ZnIn2Se2S2 (Cmm2) by PBEsol → volume of the conventional unit cell 349.5 Å³, number of formula units Z 2
Bi$_3$O$_2$SeSCl (I4mm, #107) by r2SCAN → unit cell volume (16 atoms) 348.2 Å³
B1 sodium fluoride by MACE-MPA-0 (machine-learned potential) → volume of the conventional unit cell 106.6 Å³, number of formula units Z 4
ordered In$_{0.5}$Ga$_{0.5}$As$_{0.75}$Sb$_{0.25}$ (Cm, #8) by r2SCAN → volume of the conventional unit cell 435.7 Å³, number of atoms in the cell 16
CaCuAgIn (F-43m) by r2SCAN → unit cell volume (Z = 4) 319.5 Å³
Pb$_3$Zr$_2$HfO$_9$ (P3m1, #156) by SevenNet-0+D3(BJ) (machine-learned potential) → cell volume V 221.3 Å³, number of formula units Z 1, volume per atom 14.76 Å³
ScOCl (R-3m) by r2SCAN+rVV10 → cell volume (hexagonal axes) 291.6 Å³, number of atoms in the cell 18
Lu2TeH4 (R-3m) by HSE06 → unit cell volume (hexagonal axes, Z = 3) 269.9 Å³, volume per atom 12.85 Å³
Th3P4-type zirconium(IV) nitride by HSE06 → unit cell volume 305.7 Å³, number of formula units Z 4
dhcp Pd (P63/mmc) by MEAM (force field) → volume of the unit cell (4 atoms) 58.87 Å³, volume per atom 14.72 Å³
Ag$_3$Ru(NH$_3$)$_6$(CN)$_6$·2H$_2$O (P$\bar{1}$, #2) by r2SCAN+rVV10 → unit cell volume (Z = 1) 469.2 Å³
TiPd2PtSi3Ge (Pm) by PBEsol → unit cell volume (8 atoms) 120.6 Å³